Calculated properties

We ran HSE06+D3(BJ) on triclinic AsPO2F6 [P-1] (under an applied pressure of 4 GPa) and found that its lowest optical phonon at the zone centre (negative if imaginary) is 54.96 cm⁻¹.